Calculated properties

the Cu-Ga compound Cu$_{8}$Ga in I4/mmm was studied in DFT (PBEsol), where its unit cell volume equals 209.3 Å³, its number of formula units Z equals 2 and its volume per atom equals 11.63 Å³. Bi$_{2}$ZnZrO$_{6}$ (bismuth zinc zirconium oxide) in Cc was studied in r2SCAN+rVV10, where its unit cell volume equals 545.6 Å³, its number of formula units Z equals 4 and its volume per atom equals 13.64 Å³. the Ir-Co-Ni compound IrCo$_{2}$Ni in P3m1 was studied in DFT (PBE), where its volume of the unit cell equals 97.00 Å³ and its number of formula units Z equals 2. Within Stillinger-Weber (force field), ZnCd$_{5}$S$_{5}$Se in P2 is found to have a unit cell volume of 292.9 Å³ and a number of atoms in the cell of 12. the Mo-Co-Pt compound Mo$_{2}$CoPt in I4/mmm was studied in BEEF-vdW, where its volume of the unit cell (8 atoms) equals 114.7 Å³. Pb$_{2}$TeBr$_{2}$ in P-3m1 was studied in HSEsol, where its unit cell volume equals 176.0 Å³ and its number of formula units Z equals 1. Within r2SCAN+rVV10, Ti3Te5Se in R3 is found to have a unit cell volume (hexagonal axes) of 718.1 Å³ and a number of atoms in the cell of 27. Within HSE06 hybrid DFT, the Sr-Ti-Pd-Al compound SrTiPd$_{2}$Al in I-4m2 is found to have a unit cell volume (Z = 2) of 205.4 Å³ and a volume per atom of 20.54 Å³. Be$_{3}$SiB$_{2}$ in R-3m was studied in r2SCAN meta-GGA, where its unit-cell volume (hexagonal axes, 36 atoms) equals 328.7 Å³. NaLiAg$_{8}$Cl$_{10}$ (sodium lithium silver chloride) in P-1 was studied in GFN1-xTB (tight binding) (remark: doubtful: it relaxed to a cell whose proportions differ from the given one's by over 8%), where its conventional cell volume equals 395.2 Å³, its number of atoms in the cell equals 20 and its volume per atom equals 19.76 Å³. the Ta-Mo-Tc compound TaMo$_{3}$Tc$_{4}$ in Im-3m was studied in DFT (PBEsol), where its unit cell volume equals 239.4 Å³, its number of atoms in the cell equals 16 and its volume per atom equals 14.96 Å³. Within r2SCAN+rVV10, LiSr$_{2}$AlGe$_{2}$ (lithium strontium aluminum germanide) in Ibam is found to have a cell volume V (24 atoms) of 575.0 Å³. Y$_{3}$Sc$_{3}$Al$_{2}$N$_{8}$ (yttrium scandium aluminum nitride) in R3m was studied in r2SCAN meta-GGA, where its volume of the unit cell (hexagonal axes) equals 566.5 Å³ and its number of formula units Z equals 3. Within SOGGA, Mo in Cccm is found to have a unit cell volume of 187.2 Å³ and a number of atoms in the cell of 12. Within DFT (PBE), GeSiO$_{4}$ in P2$_{1}$ is found to have a volume of the conventional unit cell of 192.1 Å³ and a number of atoms in the cell of 12. Within DFT (PBEsol), Pt$_{3}$PdSi$_{4}$ (platinum palladium silicide) in Pm is found to have a unit cell volume of 118.5 Å³ and a number of atoms in the cell of 8.